LaRh6In5 (Cmmm) | r2SCAN | unscreened Drude plasma energy: 3.33 eV | minimum unscreened ħω_p over polarizations: 3.08 eV | lowest plasmon excitation energy: 12.12 eV | solar absorptivity of the opaque material: 47 % | visible light transmission (VLT) through a 10 nm film: 23 % | width of the hyperbolic frequency range: 0.00 eV
Sr2InGaS5 (Cmc21) | r2SCAN shifted to the HSE06 gap | na(589 nm): 2.47 | refractive index along the b axis at 589 nm: 2.39 | refractive index along the c axis at 589 nm: 2.44
Ag3Cd3Ga11Te20 (P1) | r2SCAN+rVV10 | theoretical electronic band gap: 0.50 eV
LaCuAl (Imm2) | LAK (remark: doubtful: it includes the strain energy of another functional's geometry) | ΔHf: -0.38 eV atom⁻¹
chalcopyrite ZnGeN2, at T = 300 K | r2SCAN | median MFP of heat-carrying phonons: 310 nm | median vg of heat-carrying phonons: 4.1 km/s | thermal-conductivity-weighted median phonon lifetime: 74 ps
tetragonal CoSe | r2SCAN+rVV10 | mass density: 6.12 g/cm3 | atomisation energy per atom: 4.05 eV atom⁻¹ | electronic density of states at the Fermi level N(EF): 0.521 per eV per atom [measured: CoSe (P63/mmc): cohesive energy = 721 kJ/mol (heats of formation); CoSe (hexagonal, P63/mmc): density = 7.65 g/cm³ (298 K)]
MnNiIr6 (P4/mmm) | r2SCAN | ħω_p: 5.96 eV | root mean square (RMS) electron velocity on the Fermi surface: 4.63 ×10⁵ m/s | figure of merit ρ0λ: 7.24 ×10⁻¹⁶ Ω m² | ωp,min: 5.79 eV | ħω_p (max): 6.04 eV | product of resistivity and electron mean free path along the most favourable axis: 7.11 ×10⁻¹⁶ Ω m²
KCaNpBr6 (P-31c) | r2SCAN+rVV10 shifted to the HSE06 gap | long-wavelength limit of the optical refractive index n∞: 1.70 | ion-clamped dielectric constant: 2.90 | optical constant n at 589 nm: 1.73 | long-wavelength birefringence: 0.033 | birefringence at 589 nm: 0.038 | νd: 38
MgSc8S4 (I4/m) | r2SCAN | compression modulus: 71 GPa
Ga4SnSb2Te (I-42m) | r2SCAN+rVV10 | effective mass of electrons: 0.04 m₀
Ca2LaSbN (P4/mmm) | r2SCAN | interband contribution to ε2 at 0.5 eV: 18 | interband contribution to ε2 at 0.75 eV: 8.7 | interband contribution to ε2 at 1 eV: 5.7 | interband contribution to ε2 at 1.25 eV: 3.9 | interband contribution to ε2 at 1.5 eV: 3.0 | interband contribution to ε2 at 2 eV: 1.5
Ti2Rh2Zn3 (C2/m) | r2SCAN | density of states at the Fermi level: 0.41 per eV per atom